Calculated properties

- Zr3Pd4Bi2Sb2 (I-42m): r2SCAN cell volume V 518.3 Å³, number of atoms in the cell 22
- Co<sub>2</sub>Ba<sub>4</sub>S<sub>4</sub>I<sub>5</sub> (I4/m): r2SCAN+rVV10 cell volume V (30 atoms) 961.8 Å³